Q: What does SCAN give for ScGaAl2N4 (space group P3m1)?
A: The conventional cell volume is 92.91 Å³ and the number of formula units Z is 1.

Q: What does r²SCAN give for Zr2Mo3Si4 (space group P21/c)?
A: The unit cell volume is 281.2 Å³ and the number of formula units Z is 2.

Q: What does r²SCAN give for Ir2ZnIn (space group Fm-3m)?
A: The cell volume V (Z = 4) is 242.9 Å³ and the volume per atom is 15.18 Å³.

Task: estimate the r2SCAN+U+rVV10 result for AgFeCl5 (space group C2/c).
Answer: cell volume (Z = 4) 735.3 Å³